Simulation summary

formula, space group, functional, result
Cs3Cu2MnCl9, P-3m1, r²SCAN+U+rVV10, average volume of cesium atoms by Bader partitioning 32.1 Å^3; average volume of copper atoms by Bader partitioning 11.1 Å^3; average volume of manganese atoms by Bader partitioning 10.5 Å^3; average volume of chlorine atoms by Bader partitioning 26.2 Å^3
Ru2MoAl, P4/mmm, DFT (r2SCAN), average volume of ruthenium atoms by Bader partitioning 18.7 Å^3; average volume of molybdenum atoms by Bader partitioning 13.2 Å^3; average volume of aluminum atoms by Bader partitioning 5.0 Å^3
SrMgPt2Ga4, Amm2, DFT (r2SCAN), average volume of strontium atoms by Bader partitioning 16.8 Å^3; average volume of magnesium atoms by Bader partitioning 7.2 Å^3; average volume of platinum atoms by Bader partitioning 26.8 Å^3; average volume of gallium atoms by Bader partitioning 18.4 Å^3
SrPtZnSi2, I-4m2, DFT (r2SCAN), average volume of strontium atoms by Bader partitioning 17.1 Å^3; average volume of platinum atoms by Bader partitioning 24.3 Å^3; average volume of zinc atoms by Bader partitioning 14.3 Å^3; average volume of silicon atoms by Bader partitioning 18.0 Å^3
C13H14Br2, P-1, r²SCAN+rVV10, average volume of carbon atoms by Bader partitioning 9.8 Å^3; average volume of hydrogen atoms by Bader partitioning 6.9 Å^3; average volume of bromine atoms by Bader partitioning 36.4 Å^3
Nb2Se3, P21/m, DFT (r2SCAN), average volume of niobium atoms by Bader partitioning 14.4 Å^3; average volume of selenium atoms by Bader partitioning 24.8 Å^3
CaPt2Sn2, P4/nmm, DFT (r2SCAN), average volume of calcium atoms by Bader partitioning 14.9 Å^3; average volume of platinum atoms by Bader partitioning 27.4 Å^3; average volume of tin atoms by Bader partitioning 21.0 Å^3
ScZr5P6, C2/m, DFT (r2SCAN), average volume of scandium atoms by Bader partitioning 10.4 Å^3; average volume of zirconium atoms by Bader partitioning 13.6 Å^3; average volume of phosphorus atoms by Bader partitioning 24.0 Å^3
La7Sc, Fm-3m, DFT (r2SCAN), average volume of lanthanum atoms by Bader partitioning 35.7 Å^3; average volume of scandium atoms by Bader partitioning 32.0 Å^3
Sr3RhTi2O9, P4/mmm, DFT (r2SCAN), average volume of strontium atoms by Bader partitioning 15.5 Å^3; average volume of rhodium atoms by Bader partitioning 10.2 Å^3; average volume of titanium atoms by Bader partitioning 6.7 Å^3; average volume of oxygen atoms by Bader partitioning 12.2 Å^3
ZnBeSe2, P-4m2, DFT (r2SCAN), average volume of zinc atoms by Bader partitioning 14.1 Å^3; average volume of beryllium atoms by Bader partitioning 2.5 Å^3; average volume of selenium atoms by Bader partitioning 31.4 Å^3
C4H10CaN2O10, C2/c, r²SCAN+rVV10, average volume of calcium atoms by Bader partitioning 11.7 Å^3; average volume of carbon atoms by Bader partitioning 6.8 Å^3; average volume of oxygen atoms by Bader partitioning 15.2 Å^3; average volume of nitrogen atoms by Bader partitioning 5.5 Å^3; average volume of hydrogen atoms by Bader partitioning 4.2 Å^3
CdO, P63mc, DFT (r2SCAN), average volume of cadmium atoms by Bader partitioning 17.7 Å^3; average volume of oxygen atoms by Bader partitioning 14.9 Å^3
Ni3Al2, P4/mmm, DFT (r2SCAN), average volume of nickel atoms by Bader partitioning 15.4 Å^3; average volume of aluminum atoms by Bader partitioning 5.6 Å^3
Nb2Cr3Si, R-3m, DFT (r2SCAN), average volume of niobium atoms by Bader partitioning 14.7 Å^3; average volume of chromium atoms by Bader partitioning 12.3 Å^3; average volume of silicon atoms by Bader partitioning 15.8 Å^3
Sc2SnC, P63/mmc, DFT (r2SCAN), average volume of scandium atoms by Bader partitioning 10.9 Å^3; average volume of tin atoms by Bader partitioning 33.0 Å^3; average volume of carbon atoms by Bader partitioning 18.2 Å^3
Cu2S, R-3m, DFT (r2SCAN), average volume of copper atoms by Bader partitioning 16.7 Å^3; average volume of sulfur atoms by Bader partitioning 26.8 Å^3
BaHgGeSe4, Ama2, r²SCAN+rVV10, average volume of barium atoms by Bader partitioning 27.8 Å^3; average volume of mercury atoms by Bader partitioning 26.0 Å^3; average volume of germanium atoms by Bader partitioning 15.2 Å^3; average volume of selenium atoms by Bader partitioning 34.3 Å^3
Mn3Cr3W2O16, P1, r²SCAN+U, average volume of manganese atoms by Bader partitioning 7.3 Å^3; average volume of chromium atoms by Bader partitioning 7.8 Å^3; average volume of tungsten atoms by Bader partitioning 8.7 Å^3; average volume of oxygen atoms by Bader partitioning 12.9 Å^3
KCuAm2Se4, Cmcm, r²SCAN+rVV10, average volume of potassium atoms by Bader partitioning 21.0 Å^3; average volume of copper atoms by Bader partitioning 14.5 Å^3; average volume of americium atoms by Bader partitioning 21.1 Å^3; average volume of selenium atoms by Bader partitioning 33.3 Å^3
Sc3Mg2Ir, Cmmm, DFT (r2SCAN), average volume of scandium atoms by Bader partitioning 13.9 Å^3; average volume of magnesium atoms by Bader partitioning 20.9 Å^3; average volume of iridium atoms by Bader partitioning 39.3 Å^3
PdInIrO6, P-31c, DFT (r2SCAN), average volume of palladium atoms by Bader partitioning 10.8 Å^3; average volume of indium atoms by Bader partitioning 12.1 Å^3; average volume of iridium atoms by Bader partitioning 11.2 Å^3; average volume of oxygen atoms by Bader partitioning 11.7 Å^3
Ba8Ta7O24, P3m1, DFT (r2SCAN), average volume of barium atoms by Bader partitioning 22.0 Å^3; average volume of tantalum atoms by Bader partitioning 9.6 Å^3; average volume of oxygen atoms by Bader partitioning 13.4 Å^3
BaFe2In9, P6/mmm, DFT (r2SCAN), average volume of barium atoms by Bader partitioning 31.3 Å^3; average volume of iron atoms by Bader partitioning 15.5 Å^3; average volume of indium atoms by Bader partitioning 25.7 Å^3